First-principles data

[r²SCAN with HSE06 band edges] 4H-SiC (P6_3mc), Al substituting for Si (Al_Si), site 2b at 1/3 2/3 0.25, in the growth that favours it most (remark: further charges may be stable): defect formation energy at the valence band maximum (q = 0) = 1.89 eV, defect formation energy at the valence band maximum (q = -1) = 2.13 eV
[r²SCAN+rVV10 with HSE06 band edges] chalcopyrite CdGeAs2, O substituting for As (O_As), in the growth that favours it most: defect formation energy at the valence band maximum (q = +1) = 1.40 eV, defect formation energy at the valence band maximum (q = 0) = 1.67 eV, defect formation energy at the valence band maximum (q = -1) = 2.01 eV
[r²SCAN with HSE06 band edges] SrCaF4 (strontium calcium fluoride) (R-3m), Sr on the Ca site (Sr_Ca), in the growth that favours it most: defect formation energy at the valence band maximum (q = 0) = 0.01 eV
[r²SCAN with HSE06 band edges] forsterite (Mg2SiO4) (Pnma), N on O's site, site 4c at 0.41 0.25 0.27, in the growth that favours it most: defect formation energy at the valence band maximum (q = +1) = 1.48 eV, defect formation energy at the valence band maximum (q = 0) = 2.56 eV, defect formation energy at the valence band maximum (q = -1) = 5.43 eV